First-principles data

r2SCAN shifted to the HSE06 gap gives Cm2H4Se (R-3m) a theoretical E$_{onset}$ − E$_{g}$ of 0.12 eV, an E$_{onset}$ (direct absorption, α = 10/μm) of 2.28 eV, an absorption coefficient at 589 nm from direct transitions of 0.00 per μm and an ideal solar cell efficiency for a 0.5 μm thick absorber with direct absorption only of 16.6 %. r2SCAN+U predicts that As1 C1 Fe1 Li2 O7 (P2$_{1}$/m) has an occupation n_3d per Fe atom of 5.6, a band center ε_3d − E$_{VBM}$ of occupied Fe states of -5.80 eV, an occupation n_2p per C atom of 1.4, a band center ε_2p − E$_{VBM}$ of occupied C states of -5.89 eV, an occupation n_4s per As atom of 0.5 and a band center ε_4s − E$_{VBM}$ of occupied As states of -9.16 eV. optB88-vdW gives Pb2AlNbO6 (Fm-3m) (+1.2% uniaxial strain along [110]) a theoretical smallest direct gap of 2.648 eV. r2SCAN predicts that Ba3 Ga3 Pt1 (C2/m) has a formation enthalpy of -0.60 eV/atom. AM05 gives Cd1 Li2 Sn1 Te4 (I-42m) (remark: doubtful: it includes the strain energy of another functional's geometry) a formation enthalpy of -0.51 eV/atom. r2SCAN predicts that Al1 Co1 Ru1 Zr1 (F-43m) has a hull distance of 22 meV per atom, a cohesive energy (E$_{coh}$) of 5.69 eV/atom and a calculated density of 7.95 g/cc. r2SCAN shifted to the HSE06 gap predicts that Cu2MgSiSe2S2 (C2) has a theoretical E$_{onset}$ − E$_{g}$ of 0.09 eV, an E$_{onset}$ (direct absorption, α = 10/μm) of 3.43 eV, an absorption coefficient at 589 nm from direct transitions of 0.00 per μm and an ideal solar cell efficiency for a 0.5 μm thick absorber with direct absorption only of 10.4 %. r2SCAN predicts that B2 Mg1 O6 Pt1 (R-3) has an energy offset between the first and second valence bands of 0.46 eV. r2SCAN gives Fe1 Ge1 Mn1 Ta1 (F-43m) a largest electro-optic tensor element r$_{ij}$ of 0.16 pm/V, a (n³r)_max of 23.2 pm/V, a largest electro-optic n³r normalised to the permittivity along the field of 0.38 pm/V and a refraction index of 5.278. r2SCAN predicts that Co1 Ni1 Pd1 S4 (Imma) has a formation enthalpy of -0.46 eV/atom. r2SCAN+rVV10 predicts that amorphous Si52Y28B20 oxynitride with 48% N (remark: a learned potential made the glass) has a harmonic heat capacity at 500 K of 0.759 J/(g K) and a harmonic heat capacity at 600 K of 0.807 J/(g K). r2SCAN predicts that Ba3In11 (Immm) has a CIELAB lightness of 84, a CIE a* of 0.00, a b* value of -2 and a C*$_{ab}$ of 2. PET-OMat-S (machine-learned potential) gives AuAgS4 (P2/c) a VRH shear modulus G of 14.12 GPa, an E$_{VRH}$ of 36.75 GPa, a Poisson's ratio (Hill) of 0.301, a longitudinal sound velocity v$_{l}$ (polycrystalline) of 2.995 km s⁻¹, a polycrystalline transverse sound velocity of 1.598 km s⁻¹ and a Debye temperature (elastic) of 190.6 K. r2SCAN predicts that Mg2 Sn1 Zn1 (Fm-3m) has a N(E$_{F}$) with SOC of 0.25 per eV per atom. r2SCAN+rVV10 gives K2CaCeSe4 (P2/m) a hull distance of 6 meV per atom, a cohesive energy (E$_{coh}$) of 4.29 eV/atom and a calculated density of 4.03 g/cc. HSE06 + SOC gives PtTi3S8 (R-3m) an intrinsic Seebeck coefficient along the a axis at 600 K of 181 μV K⁻¹, an intrinsic Seebeck coefficient along the a axis at 900 K of 129 μV K⁻¹, an undoped c-axis Seebeck coefficient at 600 K of -439 μV K⁻¹ and an undoped c-axis Seebeck coefficient at 900 K of -354 μV K⁻¹. r2SCAN+rVV10 shifted to the HSE06 gap predicts that As2 Pb1 Se4 (R-3m) has a refractive index for 589 nm light polarised normal to the c axis of 7.18 and a n (E ∥ c, λ = 589 nm) of 6.33. r2SCAN+rVV10 gives C$_{24}$H$_{14}$O$_{4}$ (P-1) a NN C–H separation of 1.08 Å, a NN C–O separation of 1.21 Å and a shortest C–C bond length of 1.39 Å. r2SCAN gives Al1 La1 Mg1 (P-62m) a plasmonic figure of merit −ε′/ε″ at 633 nm of 0.37, a solar absorptance of an opaque sample of 38 %, a fraction of daylight transmitted by a 10-nm-thick film of 20 %, a spectral width of the indefinite-permittivity range of 0.00 eV and an absorptive part ε$_{2}$ of the interband dielectric function averaged from 800 to 2500 nm of 42. at 0 K, r2SCAN predicts that Li2SrSiSe4 (I-42m) has a maximum r$_{ij}$^S of 1.49 pm/V, a maximum clamped n³r/ε (ε along the applied field) of 1.69 pm/V and a maximum clamped electro-optic figure of merit n³r of 16.4 pm/V. r2SCAN+rVV10 predicts that HfPtS3Te (P3m1) (+1.5% uniaxial strain along [0001]) (remark: doubtful) has a hole eff. mass (directional harmonic avg.) of 1.828 m_e. r2SCAN predicts that Ag5 Zn3 (Cmmm) has a mean Bader charge on silver atoms of -0.18 e and a mean Bader charge on zinc atoms of 0.30 e. r2SCAN gives YCoC (P42/mmc) a mean Bader charge on yttrium atoms of 1.81 e, a mean Bader charge on cobalt atoms of -0.10 e and a mean Bader charge on carbon atoms of -1.71 e. r2SCAN predicts that In3 Rh1 Sc12 (P4/mmm) has an average volume of scandium atoms by Bader partitioning of 16.4 Å^3, an average volume of rhodium atoms by Bader partitioning of 35.6 Å^3 and an average volume of indium atoms by Bader partitioning of 40.6 Å^3.